Computed values

Measurements on MgS (Fm-3m) at ambient pressure find a bulk modulus of 78.9 GPa. At the PBEsol level, B1 MgS (at 5 gigapascals) shows a bulk modulus of 99 GPa.
According to r²SCAN, HfNbN2 (P-6m2) has a formation energy per atom of -1.40 eV atom⁻¹.